Simulation summary

Formula, Space group, Functional, Remark, net magnetic moment per f.u. [μ_B]
SnCuSi2O6, No. 15, r2SCAN, another spin order may be lower, 1.0
Sr2VH2O2, No. 139, r2SCAN, -, 0.00
BaZrSnO5, C2/m, r2SCAN, -, 0.00
Cs3TaTe4 (cesium tantalum telluride), No. 114, PBE, -, 0.00